Formula; Symmetry; System; Functional; Result
BaCuSeF; P4/nmm; -; the study of doping limits (r2SCAN, against HSE06's band edges); upper limit of the Fermi level under n-type doping, measured down from the CBM 1.82 eV
TmBi2S4Br; P4/mmm; -; HSE06 hybrid DFT; "DOS within ~0.2 eV of E_F 0.589 states/eV per atom; spin polarisation of the electronic states near the Fermi level -79.67 %; maximum local spin moment 1.665 μ_B"
CuZnF6; P-31c; -; HSE06 hybrid DFT; calculated band gap in one spin channel 3.43 eV
SrFeTeO6; C2; -; r2SCAN + SOC; spin part of the magnetisation 0.38 T
Ba2Mn2As2O; C2/m; neutral O monovacancy (V_{O}), supercell of 28 atoms; r2SCAN meta-GGA; "mean radial displacement of the defect's first coordination shell (positive outward) -0.064 Å; maximum change in position of a host atom 0.102 Å"
CsNaAg2Po2; P-3m1; -; r2SCAN+rVV10; average electron effective mass 0.06 m_0
CuSc3O6; Ibca; -; r2SCAN meta-GGA; total magnetic moment per atom 0.0 μ_B/atom
Rb2Sm2PaTe6; C2/m; -; r2SCAN+rVV10; average electron effective mass 2.00 m_0
SrLa3O4Se3; Amm2; -; r2SCAN meta-GGA; "unscreened free-electron (Drude) plasma energy 3.12 eV; lowest bare plasma energy over all polarisations 0.18 eV; lowest plasmon energy 3.43 eV; onset of interband transitions 0.84 eV; width of the transparent region above the plasmon frequency 0.00 eV; solar absorptance of an opaque sample 69 %"
NaSi; C2/c; at 300 K; r2SCAN meta-GGA; "κ_L,a 0.74 W/m-K; lattice thermal conductivity along [010] 0.57 W/m-K; κ_lat (c axis) 0.73 W/m-K"
NiPdS2; P-4m2; -; r2SCAN meta-GGA; "R(450 nm) 44 %; R(550 nm) 46 %; R(633 nm) 46 %; R(650 nm) 46 %"
Rh2ZnAl; Fm-3m; uniaxially strained by +1% along [001]; HSE06 hybrid DFT; lowest optical phonon frequency at Γ (imaginary shown as negative) 201.9 cm^-1
In2Te3; I4_1md; Sb-for-Te substitution (Sb_{Te}), Wyck. 8b, frac. coords. 0 0.24 0.23; HSE06 hybrid DFT; "(+/0) thermodynamic transition level above the valence band edge 0.55 eV; donor ionization energy (+/0) 1.36 eV; acceptor ionization energy (0/-) 0.56 eV; (0/-) thermodynamic transition level below the conduction band edge 1.36 eV"
chalcopyrite CuAlTe2(110) on top of cubic RuSi(110); -; -; r2SCAN+rVV10; "separation work 1.57 J/m^2; shortest nearest-neighbor distance across the interface 2.26 Å; potential step due to the interface dipole -0.76 eV"
Cu(111)–single-layer GaTe interface; -; -; r2SCAN+rVV10; "unrelaxed W_sep 0.805 J/m^2; interface distance d 2.518 Å; WF of the contact 5.039 eV; vacuum level (VL) shift due to the added sheet -1.007 eV"
ZrPt4Zn3; Pmma; -; r2SCAN meta-GGA; E_form -0.8 eV atom⁻¹